Simulation summary

Task: estimate the GGA-PBEsol result for fcc iridium in Fm-3m.
Answer: unit cell volume 56.32 Å³ and number of atoms in the cell 4

Task: estimate the GGA-PBEsol result for CNNb2 in P3m1.
Answer: unit cell volume (Z = 3) 128.2 Å³ and volume per atom 10.68 Å³

Q: What does PBE0 give for zincblende cadmium sulphide in F-43m?
A: The unit cell volume (Z = 4) is 203.5 Å³.

Q: What does HSE06+D3 give for W7MoS16 in R3m?
A: The volume of the unit cell (hexagonal axes) is 1202 Å³ and the number of atoms in the cell is 72.

Task: estimate the PBE+U result for Cd4Gd6Ni13 in Im-3m.
Answer: unit cell volume 788.0 Å³ and number of formula units Z 2

Q: What does HSE06+D3 give for sodium hydrogen sulfide in P4/nmm?
A: The unit-cell volume is 114.9 Å³ and the number of atoms in the cell is 6.

Q: What does GGA-PBEsol give for BaCd2P2 in P-3m1?
A: The unit cell volume (5 atoms) is 123.8 Å³ and the volume per atom is 24.76 Å³.

Task: estimate the r²SCAN+rVV10 result for titanium orthosilicate in P2/c.
Answer: cell volume 106.2 Å³ and number of formula units Z 2